First-principles data

β1-potassium hexafluorouranate(IV); r2SCAN+U and HSE06; highest infrared-active longitudinal optical mode frequency: 446 cm⁻¹
monoclinic RbNdW2O8 [C2/c, monoclinic]; r2SCAN; highest infrared-active longitudinal optical mode frequency: 942 cm⁻¹
monoclinic La4RhO7 [C2/m, monoclinic]; PBEsol+U; highest infrared-active longitudinal optical mode frequency: 654 cm⁻¹
CaSn(PO4)2 [C2/c]; r2SCAN; highest infrared-active longitudinal optical mode frequency: 1226 cm⁻¹
tetragonal Rb2LaNb2O7Cl [P4/mmm, tetragonal]; r2SCAN; highest infrared-active longitudinal optical mode frequency: 928 cm⁻¹
rhombohedral cesium lead fluoride; r2SCAN; highest infrared-active longitudinal optical mode frequency: 349 cm⁻¹
Ba3CuPtO6 [C2/c]; r2SCAN and HSE06; highest infrared-active longitudinal optical mode frequency: 599 cm⁻¹
orthorhombic Cu3TaTe2Se2 [Cmm2, orthorhombic]; r2SCAN and r2SCAN+rVV10; highest infrared-active longitudinal optical mode frequency: 279 cm⁻¹
La3CuO2S3 [Pnma]; r2SCAN; highest infrared-active longitudinal optical mode frequency: 498 cm⁻¹
orthorhombic Sr2ZnP2 [Cmc21, orthorhombic]; r2SCAN and r2SCAN+rVV10; highest infrared-active longitudinal optical mode frequency: 316 cm⁻¹
cubic ordered Ba0.25Ca0.75F2 [Pm-3m, cubic]; r2SCAN; highest infrared-active longitudinal optical mode frequency: 434 cm⁻¹
orthorhombic MnVO4 [Imma, orthorhombic]; r2SCAN+U and HSE06; highest infrared-active longitudinal optical mode frequency: 911 cm⁻¹
Tl2BeF4 [Pnma]; r2SCAN; highest infrared-active longitudinal optical mode frequency: 864 cm⁻¹
orthorhombic RbNa2AuO2 [Pnnm, orthorhombic]; r2SCAN; highest infrared-active longitudinal optical mode frequency: 624 cm⁻¹
tetragonal SrLa2Fe2O7 [I4mm, tetragonal]; r2SCAN+U and HSE06; highest infrared-active longitudinal optical mode frequency: 717 cm⁻¹
Gd2Zr2O7 [C2/m]; r2SCAN and HSE06; highest infrared-active longitudinal optical mode frequency: 893 cm⁻¹
half-Heusler VCoSn; r2SCAN; highest infrared-active longitudinal optical mode frequency: 330 cm⁻¹
rhombohedral K3Au3Sb2 [R-3m, rhombohedral]; r2SCAN and r2SCAN+rVV10; highest infrared-active longitudinal optical mode frequency: 198 cm⁻¹
monoclinic Ba3Y2Cu2PtO10 [C2/m, monoclinic]; r2SCAN and HSE06; highest infrared-active longitudinal optical mode frequency: 669 cm⁻¹
orthorhombic NaCaAsO4 [Pnma, orthorhombic]; r2SCAN; highest infrared-active longitudinal optical mode frequency: 899 cm⁻¹
Ga4SnO7 [Pmn21]; r2SCAN; highest infrared-active longitudinal optical mode frequency: 839 cm⁻¹
α-lithium iron phosphate; r2SCAN+U and HSE06; highest infrared-active longitudinal optical mode frequency: 1169 cm⁻¹
o-thulium manganite; r2SCAN+U and HSE06; highest infrared-active longitudinal optical mode frequency: 714 cm⁻¹
triclinic ZnInAlTe3Se [P1, triclinic]; r2SCAN and r2SCAN+rVV10; highest infrared-active longitudinal optical mode frequency: 350 cm⁻¹